Simulation summary

Crystal	Symmetry	Functional	Result
cubic Cs2NaGaF6	Fm-3m	DFT (PBE)	unit cell volume (Z = 4) 694.0 Å³
hexagonal CdGa2SnO6	P-6m2	r2SCAN meta-GGA	volume of the conventional unit cell 127.5 Å³; number of formula units Z 1